Computed values

[r2SCAN0] tetragonal bismuth oxyselenide (#139): conventional cell volume (Z = 2) = 181.9 Å³, volume per atom = 18.19 Å³
[r2SCAN+rVV10] orthorhombic vanadium platinum silicide (V2PtSi2) (#71): conventional cell volume = 136.4 Å³, number of atoms in the cell = 10
[MACE-MPA-0 (machine-learned potential)] thortveitite-type magnesium diarsenate (#12): conventional cell volume (Z = 2) = 272.1 Å³
[PBEsol] tetragonal lithium nitride hydride (#88): conventional cell volume = 227.3 Å³, number of atoms in the cell = 24
[r2SCAN] orthorhombic Sn3SeTe2 (#71): conventional cell volume (Z = 2) = 367.3 Å³
[HSE06] rhombohedral CdGeBr6 (#148): conventional cell volume (hexagonal axes) = 689.3 Å³, number of formula units Z = 3
[r2SCAN] tetragonal Na8CsB21O36 (#82): conventional cell volume = 1494 Å³, number of formula units Z = 2
[HSE06] hexagonal mercury tungsten oxide (Hg2W9O27) (#189): conventional cell volume = 542.6 Å³, number of formula units Z = 1
[PBEsol] cubic francium silver indium chloride (Fr2AgInCl6) (#225): conventional cell volume = 1136 Å³, number of atoms in the cell = 40, volume per atom = 28.39 Å³
[EAM (force field)] trigonal Pt-Cu-Al compound Pt2Cu4Al9 (#164) (remark: doubtful: it relaxed to a cell whose proportions differ from the given one's by over 8%): conventional cell volume (15 atoms) = 238.6 Å³
[HSE06] Ga3AlAs2Sb2 (P3m1): conventional cell volume = 206.9 Å³, number of formula units Z = 1
[PET-OMat-S (machine-learned potential)] PbGe3Si2N8 (R-3m): conventional cell volume (hexagonal axes, 42 atoms) = 441.5 Å³, volume per atom = 10.51 Å³
[r2SCAN] cubic Sc-Ni-Cu-Ga compound Sc2Ni4Cu2Ga5 (#200): conventional cell volume = 533.9 Å³, number of formula units Z = 3
[r2SCAN] tetragonal Y-Pd-Au-Ga compound Y2Pd3AuGa4 (#115): conventional cell volume = 186.2 Å³, number of formula units Z = 1
[HSE12s] hexagonal scandium cobalt gallium germanide (Sc3CoGa3Ge2) (#189): conventional cell volume = 150.0 Å³, number of atoms in the cell = 9
[r2SCAN+U+rVV10] rhombohedral manganese trichloride (#148): conventional cell volume (hexagonal axes) = 516.0 Å³, number of formula units Z = 6
[HSE06] cubic cerium nitride (Ce3N4) (#220): conventional cell volume (28 atoms) = 397.6 Å³, volume per atom = 14.20 Å³
[r2SCAN] orthorhombic europium rhenium boride (EuRe2B6) (#71): conventional cell volume (18 atoms) = 183.6 Å³
[PBEsol] tetragonal HgPbSSe (#123): conventional cell volume (4 atoms) = 97.21 Å³
[r2SCAN+rVV10] C13H12O2S2 (P21): conventional cell volume = 565.5 Å³, number of atoms in the cell = 58
[SG4] cubic perovskite barium plumbate: conventional cell volume = 78.68 Å³, number of atoms in the cell = 5
[LAK] B2 cobalt monoaluminide: conventional cell volume (Z = 1) = 23.10 Å³, volume per atom = 11.55 Å³
[r2SCAN] MnFeCo3Ni2Pd (C2/m): conventional cell volume = 381.1 Å³, number of formula units Z = 4
[HSE06] monoclinic rhodium silicide (Rh3Si2) (#12): conventional cell volume = 136.0 Å³, number of atoms in the cell = 10